Calculated properties

Within r²SCAN, AuPt<sub>4</sub>Y<sub>2</sub>Ge<sub>3</sub> (P-4m2, tetragonal) is found to have a ⟨V<sub>Bader</sub>⟩(Y) of 15.1 Å3, a ⟨V<sub>Bader</sub>⟩(Pt) of 22.2 Å3, a ⟨V<sub>Bader</sub>⟩(Au) of 20.9 Å3 and a ⟨V<sub>Bader</sub>⟩(Ge) of 15.5 Å3. AuPt<sub>3</sub>La<sub>2</sub>Si<sub>4</sub> (P-4m2, tetragonal) was studied in r²SCAN, where its ⟨V<sub>Bader</sub>⟩(La) equals 20.2 Å3, its ⟨V<sub>Bader</sub>⟩(Pt) equals 23.7 Å3, its ⟨V<sub>Bader</sub>⟩(Au) equals 21.6 Å3 and its ⟨V<sub>Bader</sub>⟩(Si) equals 13.2 Å3. Within r²SCAN, Pd<sub>5</sub>MgSc<sub>4</sub> (P4/mmm, tetragonal) is found to have a ⟨V<sub>Bader</sub>⟩(Sc) of 10.8 Å3, a ⟨V<sub>Bader</sub>⟩(Mg) of 5.8 Å3 and a ⟨V<sub>Bader</sub>⟩(Pd) of 25.1 Å3. Within r²SCAN+rVV10, ordered Rb<sub>0.4</sub>Na<sub>0.6</sub>I (C2/m, monoclinic) is found to have a ⟨V<sub>Bader</sub>⟩(Rb) of 30.1 Å3, a ⟨V<sub>Bader</sub>⟩(Na) of 10.7 Å3 and a ⟨V<sub>Bader</sub>⟩(I) of 59.5 Å3. Within r²SCAN+rVV10, HgCsI<sub>3</sub> (C2/m, monoclinic) is found to have a ⟨V<sub>Bader</sub>⟩(Cs) of 41.0 Å3, a ⟨V<sub>Bader</sub>⟩(Hg) of 28.2 Å3 and a ⟨V<sub>Bader</sub>⟩(I) of 50.9 Å3. Within r²SCAN, ordered Mg<sub>3.5</sub>Zn<sub>0.5</sub>Pd (P3m1, trigonal) is found to have a ⟨V<sub>Bader</sub>⟩(Mg) of 8.1 Å3, a ⟨V<sub>Bader</sub>⟩(Pd) of 49.5 Å3 and a ⟨V<sub>Bader</sub>⟩(Zn) of 44.8 Å3. Within r²SCAN, MoW<sub>2</sub>Ta (Immm, orthorhombic) is found to have a ⟨V<sub>Bader</sub>⟩(Ta) of 14.4 Å3, a ⟨V<sub>Bader</sub>⟩(W) of 17.3 Å3 and a ⟨V<sub>Bader</sub>⟩(Mo) of 15.9 Å3. TiYP<sub>2</sub> (R-3m, rhombohedral) was studied in r²SCAN, where its ⟨V<sub>Bader</sub>⟩(Y) equals 14.4 Å3, its ⟨V<sub>Bader</sub>⟩(Ti) equals 10.2 Å3 and its ⟨V<sub>Bader</sub>⟩(P) equals 25.3 Å3. MnCs<sub>6</sub>Te<sub>4</sub> (P6<sub>3</sub>mc, hexagonal) was studied in r²SCAN+rVV10, where its ⟨V<sub>Bader</sub>⟩(Cs) equals 41.7 Å3, its ⟨V<sub>Bader</sub>⟩(Mn) equals 17.5 Å3 and its ⟨V<sub>Bader</sub>⟩(Te) equals 58.5 Å3. Ag<sub>2</sub>P<sub>2</sub>O<sub>5</sub>F<sub>2</sub> (C2/c, monoclinic) was studied in r²SCAN+rVV10, where its ⟨V<sub>Bader</sub>⟩(Ag) equals 18.8 Å3, its ⟨V<sub>Bader</sub>⟩(P) equals 2.9 Å3, its ⟨V<sub>Bader</sub>⟩(O) equals 14.6 Å3 and its ⟨V<sub>Bader</sub>⟩(F) equals 13.7 Å3. Within r²SCAN, CrFe2Ir9 (P4/mmm) is found to have a ⟨V<sub>Bader</sub>⟩(Cr) of 8.6 Å3, a ⟨V<sub>Bader</sub>⟩(Fe) of 9.1 Å3 and a ⟨V<sub>Bader</sub>⟩(Ir) of 15.4 Å3. Zn<sub>9</sub>Rh<sub>2</sub>Sr (I4<sub>1</sub>/amd, tetragonal) was studied in r²SCAN, where its ⟨V<sub>Bader</sub>⟩(Sr) equals 18.5 Å3, its ⟨V<sub>Bader</sub>⟩(Rh) equals 19.5 Å3 and its ⟨V<sub>Bader</sub>⟩(Zn) equals 14.9 Å3.